Simulation summary

1. MnRuIrGa in F-43m: r2SCAN sizes of spin moments (with spin-orbit coupling, Mn) 3.44 μB